Formula & Symmetry & Case & Method & Remark & Result \\
\hline
Ca$_{2}$RhTaO$_{6}$ & P2$_{1}$/c & holes & r2SCAN+SOC & The undoped crystal's own electrons and holes change the coefficient by 10 μV/K or more up to 10¹⁸ per cm³ at 900 K, and the second set's often at heavier doping and lower temperature too. Those values hang on the gap, and on giving electrons and holes the same relaxation time. r2SCAN usually makes a gap too narrow. HSE06 gives these bands a gap of 2.93 eV; The holes are so heavy that they may hop rather than move in bands, which the calculation assumes & absolute Seebeck coefficient S(T = 300 K) at doping level N = 1e+18 cm⁻³ 763 μV K⁻¹; absolute Seebeck coefficient S(T = 300 K) at doping level N = 1e+19 cm⁻³ 565 μV K⁻¹; absolute Seebeck coefficient S(T = 300 K) at doping level N = 1e+20 cm⁻³ 368 μV K⁻¹; absolute Seebeck coefficient S(T = 300 K) at doping level N = 1e+21 cm⁻³ 178 μV K⁻¹ \\
SrAgAs & P6$_{3}$/mmc & temp. 300 K & r²SCAN & - & κ$_{ph}$ 2.5 W/m·K; lattice thermal conductivity κ$_{pure}$ of isotopically pure material 2.5 W/m·K; lattice thermal conductivity including grain-boundary scattering (100 nm grains) 1.9 W/m·K; thermal diffusivity of the lattice 1.5 mm²/s; volumetric specific heat at constant volume 1.62 MJ/(m³ K); heat-capacity-weighted phonon–phonon linewidth in per cent of frequency 2.1 \\
ZrCoCuAl & F$\bar{4}$3m & - & r²SCAN & - & ω$_{p}$ 2.03 eV; root-mean-square Fermi velocity 2.87 ×10⁵ m/s; resistivity–mean free path product (ρλ) 37.5 ×10⁻¹⁶ Ω m² \\
Sc$_{3}$PdCu$_{2}$Al$_{3}$ & P$\bar{6}$2m & - & r²SCAN & - & imaginary part of the dielectric constant due to interband transitions at 0.5 eV 31; imaginary part of the dielectric constant due to interband transitions at 0.75 eV 43; imaginary part of the dielectric constant due to interband transitions at 1 eV 30; imaginary part of the dielectric constant due to interband transitions at 1.25 eV 25; imaginary part of the dielectric constant due to interband transitions at 1.5 eV 29; imaginary part of the dielectric constant due to interband transitions at 2 eV 19 \\
CaMg2Ga2N4 & Cm & - & r2SCAN+SOC & - & valence-band spin-splitting energy 3 meV; SOC-induced conduction-band spin splitting 0.00 meV \\
Hf$_{8}$C$_{2}$N$_{3}$ & C2/m & - & r²SCAN & - & ω$_{p}$ 2.98 eV; root-mean-square Fermi velocity 3.68 ×10⁵ m/s; resistivity–mean free path product (ρλ) 21.7 ×10⁻¹⁶ Ω m²; smallest principal plasma frequency 2.62 eV; ħω_p (max) 3.41 eV; best-axis ρλ 16.6 ×10⁻¹⁶ Ω m² \\
SrMg$_{4}$ZnIn$_{2}$ & R$\bar{3}$m & - & r²SCAN & - & free-carrier plasma energy without interband screening 4.16 eV; lowest unscreened intraband plasma energy over electric-field directions 2.87 eV; lowest plasmon energy ħω_pl 10.97 eV; plasmonic quality factor −ε$_{1}$/ε$_{2}$ at 633 nm 0.81; solar-weighted absorptance of an optically thick sample 26 %; visible transmittance T$_{vis}$ at a film thickness of 10 nm 14 % \\
d-type potassium copper trifluoride & - & temp. 300 K & r²SCAN & - & median free path of the heat carriers 3.9 nm; v$_{median}$ of heat-carrying phonons 2.5 km s⁻¹; median lifetime of heat-carrying phonons 1.6 ps \\